| Crystal | Symmetry | Case | Theory | Remark | Result | expt. |
|---|---|---|---|---|---|---|
| trigonal Sn7Mg12Ba2 | P-3, trigonal | (11-20) surface plane, top layer Sn, then Mg, from the bulk band edges | HSE06 hybrid DFT | - | E_vac − E_CBM 2.9 eV | - |
| tetragonal Au3Cr | I4/mmm, tetragonal | - | r2SCAN meta-GGA | - | E_f -0.1 eV per atom | - |
| orthorhombic Ag2CaSiSe4 | I222, orthorhombic | (1 0 0) surface plane, 14.1 Å thin film | DFT (PBEsol) | - | E_vac − E_CBM 4.4 eV | - |
| monoclinic V2PuKO8 | C2/m, monoclinic | - | r²SCAN+U | - | Pu magnetic moment 2.75 μ_B | - |
| monoclinic InSe | - | - | r²SCAN+rVV10 | - | valence-band density-of-states effective mass 0.67 mₑ; effective density of states for holes at T = 300 K 1.4e+19 cm⁻³; energy separation ΔE to the next valence band 0.88 eV | - |
| amorphous Hf53Zr26Al13Ba8 oxynitride with 28% N | - | - | r²SCAN+rVV10 | a learned potential made the glass | mean Born effective charge of aluminum 2.88 e; mean Born effective charge of barium 2.88 e; mean Born effective charge of hafnium 4.75 e; mean Born effective charge of nitrogen -3.06 e; mean Born effective charge of oxygen -2.54 e; mean Born effective charge of zirconium 4.85 e | - |
| KBN2H6 | P21 | - | r²SCAN+rVV10 shifted to the HSE06 gap | - | RI at 589 nm (7° from the c axis) 1.61; index of refraction at 589 nm approximately perpendicular to the bc-plane 1.65; refractive index n along [010] at λ = 589 nm 1.65 | - |
| trigonal H2Zn2O3 | P-3m1, trigonal | - | DFT-LDA | - | volume per atom 8 Å³/atom | - |
| orthorhombic Al2Cu5Pd | Pbam, orthorhombic | - | r2SCAN meta-GGA | - | imaginary dielectric function ε2 (interband only) at 3 eV 11; imaginary dielectric function ε2 (interband only) at 5 eV 5.8 | - |
| monoclinic Sn2Ba3P4 | P2_1/c, monoclinic | - | r²SCAN+rVV10 | - | elastic constant C11 74.9 GPa; elastic constant C12 21.8 GPa; elastic constant C13 31.4 GPa; elastic constant C22 76.6 GPa; elastic constant C23 32.2 GPa; elastic constant C33 64.8 GPa | - |
| orthorhombic In2SrAs | Amm2, orthorhombic | - | r²SCAN+rVV10 | - | normalized first moment of the occupied As 4p projected density of states about EF -2.48 eV | - |
| cubic ZnIrRuGe | F-43m, cubic | - | r2SCAN meta-GGA | - | DOS at the Fermi level 0.26 per eV per atom | - |
| tetragonal Sn3Mg4Ba2Ge | P-4m2, tetragonal | - | r2SCAN meta-GGA | - | absorption cross section per unit volume of a small sphere in water from 400 to 700 nm 11 μm²/μm³; absorption cross section per unit volume of a small sphere in water from 700 to 1350 nm 9.4 μm²/μm³ | - |
| Li2ClF | P4/nmm | - | r²SCAN shifted to the HSE06 gap | - | refractive index for 589 nm light polarised normal to the c axis 1.62; refractive index along the c axis at 589 nm 1.61 | - |
| cubic Rh6Hf2B | Fm-3m, cubic | - | r2SCAN meta-GGA | - | E_f -0.9 eV per atom | - |
| cristobalite-like GeSe2 | I-42d, tetragonal | Al substituting for Ge, growth conditions giving the lowest defect formation energy | r²SCAN+rVV10 with HSE06 band edges | further charges may be stable | formation energy (EF = Eg/2) 0.03 eV | - |
| triclinic C17H13Cl2NO4 | P-1, triclinic | - | r²SCAN+rVV10 | - | conduction-band effective mass 9.30 mₑ | - |
| rhombohedral Al8ZnNi6 | R-3, rhombohedral | (10-11) surface plane, top layer Zn, then Ni and, on the other side, top layer Ni, then Al, Al, Ni, Al, Ni, Al, Al, Ni and Al | r2SCAN meta-GGA | - | surface energy averaged over both terminations 2.06 J/m2; directionally averaged mean tensile surface stress f 0.7 N/m | - |
| Y2NiGe2 | C2/m | - | r2SCAN meta-GGA | - | occupation n_4p per Ge atom 3.1; normalized first moment of the occupied Ge 4p projected density of states about EF -2.78 eV | - |
| monoclinic Rh2CoRb3S6 | C2/m, monoclinic | - | r2SCAN meta-GGA | - | energy separation ΔE to the next valence band 0.18 eV | - |
| orthorhombic MgCa3O4 | Pmmm, orthorhombic | electrons | r²SCAN+SOC | - | Seebeck coefficient S at T = 600 K and doping concentration 1e+18 cm⁻³ -580 μV/K; Seebeck coefficient S at T = 600 K and doping concentration 1e+19 cm⁻³ -384 μV/K; Seebeck coefficient S at T = 600 K and doping concentration 1e+20 cm⁻³ -205 μV/K; Seebeck coefficient S at T = 600 K and doping concentration 1e+21 cm⁻³ -82 μV/K | - |
| triclinic CuPO3F | P-1, triclinic | - | r2SCAN meta-GGA | - | me* at 5° from a 22 mₑ; effective mass of electrons at an angle of 7° to the normal of the ab plane 31 mₑ | - |
| F | Cmce | - | r²SCAN+rVV10 | - | E above hull 0.0 meV/atom; cohesive energy per atom 0.98 eV per atom; mass per unit volume 2.43 g cm⁻³ | F2 (solid): density 1.9 g/cm³; F2 (solid, Pm-3n): cohesive energy 0.87 eV per atom (53.48 K, at the melting point) |
| orthorhombic MoCrAs2 | Pmc2_1, orthorhombic | at p = 4 GPa | HSE06 hybrid DFT | - | near-Fermi-level density of states (DOS, window half-width ≈ 0.2 eV) 0.385 states/eV per atom | - |